* MgIr2Si (P4/mmm): DFT-r2SCAN cell volume 55.92 Å³, number of atoms in the cell 4
* Cr$_8$O$_{21}$ (#2): DFT-r2SCAN cell volume V 403.4 Å³, number of formula units Z 1